Computed values

At the hybrid DFT (HSE06) level, the carbon-vacancy pair (C_O–V_O) in quartz (SiO2) (P3_221) (remark: C_O–v_O(0) has rearranged away from the named sites; another spin is within 0.1 eV) shows a net spin moment (charge 0) of 2 μB.